First-principles data

We ran r2SCAN on ZrInCuSe3 (#11) and found that its valence-band separation E_v1 − E_v2 is 0.00 eV.
We ran r2SCAN on Na3Sr3TcO8 (R-3m) and found that its valence-band separation E_v1 − E_v2 is 0.00 eV.